First-principles data

| Crystal | Symmetry | Functional | Result |
|---|---|---|---|
| VNi12Sn3 | P4/mmm | r2SCAN meta-GGA | ε_2 at 3 eV excluding the intraband (Drude) term 11; ε_2 at 5 eV excluding the intraband (Drude) term 8.0 |
| ScMgPdPt | P4mm | r2SCAN meta-GGA | ε_2 at 3 eV excluding the intraband (Drude) term 7.1; ε_2 at 5 eV excluding the intraband (Drude) term 9.0 |
| La8As4Se3S | R-3m | r²SCAN+rVV10 | ε_2 at 3 eV excluding the intraband (Drude) term 5.1; ε_2 at 5 eV excluding the intraband (Drude) term 7.6 |
| Sr2Ni3RhSb4 | P-4m2 | r2SCAN meta-GGA | ε_2 at 0.5 eV excluding the intraband (Drude) term 51; ε_2 at 0.75 eV excluding the intraband (Drude) term 43; ε_2 at 1 eV excluding the intraband (Drude) term 27; ε_2 at 1.25 eV excluding the intraband (Drude) term 20; ε_2 at 1.5 eV excluding the intraband (Drude) term 13; ε_2 at 2 eV excluding the intraband (Drude) term 10 |
| BaPtBiSb | Cmcm | r²SCAN+rVV10 | ε_2 at 0.5 eV excluding the intraband (Drude) term 56; ε_2 at 0.75 eV excluding the intraband (Drude) term 41; ε_2 at 1 eV excluding the intraband (Drude) term 22; ε_2 at 1.25 eV excluding the intraband (Drude) term 18; ε_2 at 1.5 eV excluding the intraband (Drude) term 15; ε_2 at 2 eV excluding the intraband (Drude) term 12 |
| Hf2Ir3Al9 | Cmcm | r2SCAN meta-GGA | ε_2 at 3 eV excluding the intraband (Drude) term 21; ε_2 at 5 eV excluding the intraband (Drude) term 11 |
| Sc2Pt3Ge2 | Pbam | r2SCAN meta-GGA | ε_2 at 3 eV excluding the intraband (Drude) term 17; ε_2 at 5 eV excluding the intraband (Drude) term 11 |
| Ta2VIr | Fm-3m | r2SCAN meta-GGA | ε_2 at 0.5 eV excluding the intraband (Drude) term 46; ε_2 at 0.75 eV excluding the intraband (Drude) term 56; ε_2 at 1 eV excluding the intraband (Drude) term 96; ε_2 at 1.25 eV excluding the intraband (Drude) term 55; ε_2 at 1.5 eV excluding the intraband (Drude) term 50; ε_2 at 2 eV excluding the intraband (Drude) term 36 |
| SrAg6Sn6 | Immm | r2SCAN meta-GGA | ε_2 at 0.5 eV excluding the intraband (Drude) term 110; ε_2 at 0.75 eV excluding the intraband (Drude) term 69; ε_2 at 1 eV excluding the intraband (Drude) term 41; ε_2 at 1.25 eV excluding the intraband (Drude) term 36; ε_2 at 1.5 eV excluding the intraband (Drude) term 33; ε_2 at 2 eV excluding the intraband (Drude) term 26 |
| SrPb2As2 | R-3m | r²SCAN+rVV10 | ε_2 at 0.5 eV excluding the intraband (Drude) term 1.8; ε_2 at 0.75 eV excluding the intraband (Drude) term 1.9; ε_2 at 1 eV excluding the intraband (Drude) term 2.3; ε_2 at 1.25 eV excluding the intraband (Drude) term 3.3; ε_2 at 1.5 eV excluding the intraband (Drude) term 7.0; ε_2 at 2 eV excluding the intraband (Drude) term 9.9 |
| La6NiSn2 | Fm-3m | r2SCAN meta-GGA | ε_2 at 0.5 eV excluding the intraband (Drude) term 83; ε_2 at 0.75 eV excluding the intraband (Drude) term 51; ε_2 at 1 eV excluding the intraband (Drude) term 30; ε_2 at 1.25 eV excluding the intraband (Drude) term 27; ε_2 at 1.5 eV excluding the intraband (Drude) term 23; ε_2 at 2 eV excluding the intraband (Drude) term 16 |
| CuAl2 | I41/amd | r2SCAN meta-GGA | ε_2 at 3 eV excluding the intraband (Drude) term 13; ε_2 at 5 eV excluding the intraband (Drude) term 4.9 |